Computed values

tetragonal MnPt3Zn4 (space group I4/mmm) was studied in DFT-r2SCAN, where its manganese site moment equals 3.89 μ_B.

tetragonal CrRh5Pt2 (space group I4/mmm) was studied in r2SCAN+SOC, where its magnetocrystalline anisotropy K equals 1.96 MJ/m³, its magnetocrystalline anisotropy energy equals 1.4 meV per magnetic atom and its magnetization due to electron spin equals 0.05 T.

MgGa4 (space group Imma) was studied in DFT-r2SCAN, where its elastic modulus c44 equals 13.3 GPa, its elastic modulus c55 equals 22.9 GPa and its elastic modulus c66 equals 5.2 GPa.

orthorhombic BaNpS3 (space group Pnma) was studied in r2SCAN+rVV10, where its elastic modulus c11 equals 98.7 GPa, its elastic modulus c12 equals 37.2 GPa, its elastic modulus c13 equals 58.1 GPa, its elastic modulus c22 equals 116 GPa, its elastic modulus c23 equals 45.8 GPa and its elastic modulus c33 equals 85.1 GPa.

Within DFT-r2SCAN, hexagonal BaMg3Ag2 (space group P6/mmm) is found to have a bulk modulus K of 40 GPa.

Within DFT-r2SCAN, rhombohedral Cr3NbS8 (space group R-3m) is found to have a shear modulus of elasticity of 25 GPa and an elastic modulus of 65 GPa.

C10H8FNO4 (space group P-1) was studied in r2SCAN+rVV10, where its E_hull equals 433 meV atom⁻¹, its cohesive energy (E_coh) equals 4.96 eV/atom and its calculated density equals 1.67 g/cm^3.

Within DFT-r2SCAN, Ti4SnC2 (space group R-3m) is found to have a resistivity–mean free path product along the worst axis of 85.8 ×10⁻¹⁶ Ω m² and a spin polarization of the current of -17 %.

V_O in hexagonal Sr3SbBO3 (space group P63/mmc) was studied in r2SCAN with HSE06 band edges, where its zero-phonon line for electron capture in charge state +1 equals 1.96 eV, its Franck-Condon shift dFC for capture of an electron by a center of charge +1 equals 0.90 eV, its mean phonon energy Eph for capture of an electron by the +1 charge state equals 73 meV, its lower bound on the Huang–Rhys factor S for electron capture in charge state +1 equals 12.4, its classical electron capture barrier for charge state +1 equals 0.31 eV and its PL peak position for radiative electron capture by the +1 charge state equals 1.05 eV.

Within DFT-r2SCAN, tetragonal La4ScMg (space group P4/mmm) is found to have a logarithmic volume derivative of the magnetic moment of 2.13 and a bulk modulus (K) of 27.3 GPa.

Within r2SCAN+SOC, free holes in tetragonal ordered Ba0.5Sr0.5Te2 (space group P4/nbm) (remark: The undoped crystal's own electrons and holes change the coefficient by 10 μV/K or more up to 10¹⁸ per cm³ at 600 K and up to 10¹⁹ at 900 K, and the second set's often at heavier doping and lower temperature too. Those values hang on the gap, and on giving electrons and holes the same relaxation time. r2SCAN usually makes a gap too narrow. HSE06 gives these bands a gap of 0.94 eV) is found to have a maximum PF/τ at room temperature of 3.8 ×10¹⁰ W/(m K² s), a maximum PF/τ at 600 K of 10 ×10¹⁰ W/(m K² s) and a maximum PF/τ at 900 K of 19 ×10¹⁰ W/(m K² s).

monoclinic Ba2YF8 (space group C2/m) was studied in DFT-r2SCAN, where its Ba 5d projected DOS at the Fermi level (states/eV per Ba atom) equals 0.025, its Y 4d projected DOS at the Fermi level (states/eV per Y atom) equals 0.034 and its F 2p projected DOS at the Fermi level (states/eV per F atom) equals 0.97.

Within r2SCAN+rVV10, Cs2PaIBr5 (space group I4mm) is found to have an E_hull of 5 meV atom⁻¹, a cohesive energy (E_coh) of 3.80 eV/atom, a calculated density of 4.82 g/cm^3 and an energy of formation including the spin-orbit interaction of -1.878 eV/atom.

ML TiS3 contacted by NiTe2 was studied in r2SCAN+rVV10 with HSE06 band edges (remark: this method failed a lab check: a barrier's change between two contacts, against spectra), where its n-type Schottky barrier equals 0.308 eV and its p-type Schottky barrier equals 0.808 eV.

tetragonal Mg2Rh5PtB2 (space group P4/mbm) was studied in DFT-r2SCAN, where its nearest-neighbour Rh–B distance equals 2.11 Å, its nearest-neighbour Rh–Pt distance equals 2.68 Å and its nearest-neighbour Mg–B distance equals 2.70 Å.

Within HSE06+SOC, holes in Ba2CuO2F (space group R-3m) (remark: The holes are so heavy that they may hop rather than move in bands, which the calculation assumes) is found to have a thermoelectric power at room temperature and a carrier density of 1e+18 cm⁻³ of 839 μV/K, a thermoelectric power at room temperature and a carrier density of 1e+19 cm⁻³ of 641 μV/K, a thermoelectric power at room temperature and a carrier density of 1e+20 cm⁻³ of 442 μV/K and a thermoelectric power at room temperature and a carrier density of 1e+21 cm⁻³ of 243 μV/K.

Ca2LaInCu2Se6 (space group Pm) was studied in DFT-HSE06, where its calculated direct band gap equals 1.170 eV.

Within DFT-r2SCAN, trigonal ScPd2AgGa2 (space group P-3m1) (remark: metallic, and in good metals electrons carry most of the heat) is found to have a Pugh's ratio B/G of 2.99, a longitudinal sound velocity of 4.53 km/s, a transverse wave speed cT of 2.18 km/s, a vm of 2.45 km/s, a θD of 287 K and a glass limit of κ_lat of 0.77 W/(m·K).

Within DFT-r2SCAN, WMnCoIr (space group Pmmm) is found to have an interband ε2 at 0.5 eV of 39, an interband ε2 at 0.75 eV of 35, an interband ε2 at 1 eV of 37, an interband ε2 at 1.25 eV of 40, an interband ε2 at 1.5 eV of 40 and an interband ε2 at 2 eV of 41.

Within DFT-PBEsol, tetragonal Cs2PtF4Cl2 (space group I4/mmm) is found to have a static dielectric constant of 6.8.

Within G0W0@r2SCAN, cubic ordered In0.75Ga0.25P (space group P-43m) is found to have a G₀W₀ valence-band complexity factor of 2.2, a hole mass mh at the G_0W_0 level (min. over directions) of 0.57 mₑ, a maximum directional hole effective mass (G₀W₀) of 0.57 mₑ, an assured hole Fermi-surface complexity factor Nv*K* at the G₀W₀ level of 2.2 and an assured G0W0 hole DOS effective mass of 0.96 mₑ.

C14H10N2O4PtS4 (space group P-1) was studied in r2SCAN+rVV10, where its nearest-neighbour N–H distance equals 1.04 Å, its nearest-neighbour H–C distance equals 1.08 Å, its nearest-neighbour C–O distance equals 1.22 Å, its dNN(C–C) equals 1.37 Å, its nearest-neighbour C–S distance equals 1.71 Å and its nearest-neighbour Pt–S distance equals 2.28 Å.

Within r2SCAN+rVV10, triclinic C18H24N4O8S2 (space group P-1) is found to have a bulk modulus K of 16 GPa.

Within DFT-r2SCAN, orthorhombic Ba3Rh2Sn3 (space group Cmcm) is found to have a plasma frequency of 2.68 eV, a root mean square (RMS) electron velocity on the Fermi surface of 3.51 ×10⁵ m/s, a ρλ of 25.3 ×10⁻¹⁶ Ω m², a minimum plasma frequency of 1.73 eV, a largest intraband plasma frequency of 3.64 eV and a ρλ along the most favorable axis of 14.2 ×10⁻¹⁶ Ω m².

Within DFT-r2SCAN, cubic ScTiCo2 (space group Fm-3m) is found to have a μ_0M_s of 0.21 T and a spin polarization ratio at the Fermi level of 75 %.

Within r2SCAN+rVV10, the (001) surface of C6H2Cl4InN2S4 (space group Cmcm) (ending in 0.5 Cl (out of S2Cl) over half a plane of InCl2, N, S2Cl0.5 (out of S2Cl), 2 C, C2H2, 2 C and S2Cl, from the bulk band edges) is found to have a surface electron affinity (EA) of 6.12 eV.

triclinic KGdMo2O8 was studied in DFT-r2SCAN, where its largest on-site spin moment (sphere-integrated) equals 6.87 μ_B.

Within r2SCAN+rVV10, triclinic C13H17NO2Se (space group P-1) is found to have an E_f of -0.18 eV/atom.

Within r2SCAN+rVV10, trigonal Mn2GeSe5 (space group P-3) is found to have a DOS at EF of 0.32 per eV per atom.

hexagonal Ba2IrGa3 (space group P63/mmc) was studied in DFT-r2SCAN, where its Ba 5d projected DOS at the Fermi level (states/eV per Ba atom) equals 0.53, its Ir 5d projected DOS at the Fermi level (states/eV per Ir atom) equals 0.62, its Ga 4s projected DOS at the Fermi level (states/eV per Ga atom) equals 0.060 and its Ga 4p projected DOS at the Fermi level (states/eV per Ga atom) equals 0.54.

tetragonal BaFeRhP2 (space group I-4m2) was studied in DFT-r2SCAN, where its logarithmic volume derivative of the magnetic moment equals 1.21 and its bulk modulus (K) equals 74.8 GPa.

Within DFT-r2SCAN, orthorhombic Sc3Mg3In2 (space group Amm2) is found to have a plasma frequency of 2.14 eV, a root mean square (RMS) electron velocity on the Fermi surface of 3.09 ×10⁵ m/s, a ρλ of 36.2 ×10⁻¹⁶ Ω m², a minimum plasma frequency of 1.31 eV, a largest intraband plasma frequency of 2.68 eV and a ρλ along the most favorable axis of 27.0 ×10⁻¹⁶ Ω m².